First-principles data

According to r2SCAN meta-GGA, Pb3CuO3Br2 (C2/m) has a net magnetic moment of 0.00 μB/formula unit.